Calculated properties

Crystal & Space group & Method & net spin moment [Bohr magnetons per atom] \\
\hline
AuCd & No. 162 & DFT-r2SCAN & 0.00 \\
ordered Ba$_{0.5}$Sr$_{0.5}$Mg$_2$ & No. 186 & DFT-PBE & 0.00 \\
ScNbO4 & I41/a & DFT-r2SCAN & 0.00 \\
Ti3W2C3N2 & I4/mmm & DFT-r2SCAN & 0.00 \\
antifluorite sodium sulfide & No. 225 & DFT-PBE & 0.00 \\
Os2ZrAl & Fm-3m & DFT-r2SCAN & 0.00 \\
CdI2-type magnesium iodide & - & r2SCAN+rVV10 & 0.00 \\
LiThTl & No. 194 & DFT-PBE & 0.00 \\